First-principles data

r2SCAN+U+rVV10 run on Cr2LiCs3Br9 (space group P-3m1) finished: electron effective mass mn* (density of states) = 0.42 m0, effective DOS Nc (T = 300 K) = 6.8e+18 cm⁻³, ΔE to next CB (same spin) = 0.23 eV, exchange splitting between the conduction band minima of the two spin channels = 2.42 eV, hole effective mass mh* = 2.1 m0, hole density-of-states effective mass = 2.6 m0
r2SCAN run on Zn2InGaO5 (space group P63/mmc), at 600 K finished: frequency ω at which the normalized cumulative κL reaches 50% = 71 cm^-1, frequency ω at which the normalized cumulative κL reaches 90% = 176 cm^-1
r2SCAN+rVV10 run on ReAlCl8 (space group Cmcm) finished: ΔEf = -1.23 eV/atom
phonons alone in PBEsol, at 300 K run on Zr2ScN3 (space group Immm) finished: electron MFP at 300 K = 8.9 nm
r2SCAN run on Dy3InN (space group Pm-3m) finished: average Bader volume per Dy atom = 18.5 Å3, average Bader volume per In atom = 40.0 Å3, average Bader volume per N atom = 14.5 Å3
r2SCAN run on TlPuO6Se (space group P1) finished: cell volume per atom = 18.6 Å³/atom
r2SCAN run on Y3Rh9Sn3P2 (space group P-62m) finished: per-atom electron population of the occupied Y(4d) states = 2.0, band center ε_4d − EF of occupied Y states = -3.18 eV, per-atom electron population of the occupied Rh(4d) states = 8.4, band center ε_4d − EF of occupied Rh states = -2.95 eV, per-atom electron population of the occupied Sn(5s) states = 1.3, band center ε_5s − EF of occupied Sn states = -8.63 eV
r2SCAN with HSE06 band edges run on Sr4RhTaO8 (space group Cmmm), O vacancy, site 4i at 0 0.16 0 (remark: further charges may be stable) finished: 300 K emission peak width (FWHM) for capture of a CBM electron by the +1 charge state = 0.53 eV
r2SCAN run on L10 RhTi finished: length of lattice vector a = 2.950 Å, cell length c = 3.393 Å, density = 8.479 g/cc, mean NN distance = 2.689 Å, shortest Ti–neighbor distance in the first coordination shell = 2.689 Å, first-shell Ti bond distance (max.) = 2.950 Å [lab value: a = 2.95, c = 3.36 Å (tetragonally distorted CsCl type); RhTi (phase not stated): density 8.31 g/cm³]
r2SCAN run on In3MgY2 (space group Fmmm) finished: ρλ figure of merit along the worst transport axis = 27.8 ×10⁻¹⁶ Ω m²
HISS run on NbP2 (space group C2/m), -3% biaxial strain in the (010) plane finished: calculated bandgap = 0.00 eV
r2SCAN+rVV10 run on Sn2SbTe (space group R-3m) finished: unscreened Drude plasma energy = 6.82 eV, smallest principal Drude plasma energy ħω_p = 6.40 eV, ħω of the lowest plasmon = 14.99 eV, localized surface plasmon resonance quality factor −ε1/ε2 at 633 nm = 0.55, αs (opaque sample) = 25 %, fraction of daylight transmitted by a 10-nm-thick film = 12 %
PET-OMat-S (machine-learned potential) run on AlCr2ZrC2 (space group P63/mmc) finished: lowest q = 0 optical phonon frequency ν_opt (minus sign if imaginary) = 64.35 cm^-1
HISS run on Lu3MgO (space group Pm-3m) finished: lowest q = 0 optical phonon frequency ν_opt (minus sign if imaginary) = 103.9 cm^-1
HSE06 + spin-orbit coupling run on BiMgBa2Sb (space group Cmc21), conduction electrons finished: largest ratio of power factor to scattering time at 300 K = 4.0 ×10¹⁰ W/(m K² s), largest ratio of power factor to scattering time at 600 K = 11 ×10¹⁰ W/(m K² s), largest ratio of power factor to scattering time at 900 K = 18 ×10¹⁰ W/(m K² s)
PBEsol run on VRb2FrTe4 (space group I-42m) finished: ΔEf = -0.65 eV/atom